| Compound | Space group | Functional | Result |
|---|---|---|---|
| Y3Ag3Si2Ge | P-62m | MACE-MPA-0 (machine-learned potential) | cell volume V (9 atoms) 184.6 Å³ |
| Ga$_{16}$Zr$_{31}$Mg | #42 | DFT (r2SCAN) | cell volume V 3913 Å³; number of formula units Z 4 |
| Mg$_{3}$Au$_{8}$ | #12 | DFT-PBEsol | unit cell volume 372.6 Å³; number of atoms in the cell 22 |
| Ac$_{4}$N$_{2}$O$_{3}$ | #12 | hybrid DFT (HSE06) | volume of the unit cell (18 atoms) 388.5 Å³; volume per atom 21.59 Å³ |
| V$_{2}$HfC$_{2}$ | #44 | DFT-PBEsol | unit cell volume 116.4 Å³; number of atoms in the cell 10 |
| SiGe$_{5}$N$_{8}$ | #6 | DFT-PBE | unit-cell volume (14 atoms) 173.0 Å³ |
| GaMn$_{4}$V$_{3}$ | #123 | DFT (r2SCAN) | unit cell volume (Z = 1) 108.1 Å³ |
| BiCa$_{2}$SbO$_{6}$ | #146 | SevenNet-0 (machine-learned potential) | unit cell volume (hexagonal axes) 439.0 Å³; number of atoms in the cell 30 |
| Zn$_{9}$Co$_{2}$K | #191 | DFT-PBEsol | volume of the unit cell 203.5 Å³; number of atoms in the cell 12; volume per atom 16.96 Å³ |
| Pd$_{3}$PtGe$_{4}$ | #6 | DFT-PBE | volume of the conventional unit cell (8 atoms) 135.1 Å³; volume per atom 16.89 Å³ |
| ZnAl2B6 | P6/mmm, No. 191 | DFT-PBEsol | unit cell volume (9 atoms) 77.32 Å³ |
| fct PtCo | - | LAK | volume of the conventional unit cell (Z = 1) 28.05 Å³ |